First-principles data

| crystal | symmetry | case | theory | remark | result | measured |
|---|---|---|---|---|---|---|
| FeIrPt₆ intermetallic | C2/m | cobalt replacing iron, 1 in 4 | HISS | - | density of states within about 0.4 eV of the Fermi energy 0.429 states/eV per atom; degree of spin polarisation around E$_F$ -5.81 %; cell spin magnetic moment 20.76 μB; maximum local spin moment 3.883 μB | - |
| Na$_2$InAlSeS$_3$ | P1 | - | r2SCAN+SOC | - | mixing energy relative to Na$_2$InAlSe$_4$ and Na$_2$InAlS$_4$ in the I$\bar{4}$ structure 1.154 meV atom⁻¹ | - |
| Co$_{75}$B$_{25}$ glass | - | - | DFT (r2SCAN) | a learned potential made the glass | ρ 8.22 g/cm^3 | - |
| CdI2-type CoBr$_2$ | - | (10$\bar{1}$0) slab, outermost layer Br, subsurface Co, from the bulk band edges | r2SCAN+U+rVV10 | - | valence band maximum below the vacuum level 7.36 eV | - |
| Mn2Pd3Ag | P4/mmm | - | r2SCAN+SOC | - | m$_L$(Ag) with spins along the c direction 0.003 μB; Ag orbital magnetic moment (spin quantization axis along a) 0.004 μB | - |
| Pb2V2O5(SeO3)2 | P-1 | - | r2SCAN, corrected for spin-orbit coupling | - | calculated band gap E$_g$ 2.63 eV | Pb2V2O5(SeO3)2 (triclinic): band gap 2.39 eV |
| NbSn$_2$ | Fddd | - | MS0 | - | density of states within about 0.4 eV of the Fermi energy 0.507 states/eV per atom | - |
| K$_2$Pd$_3$Ag | R$\bar{3}$m | - | DFT (r2SCAN) | - | calculated band gap E$_g$ 0.00 eV | - |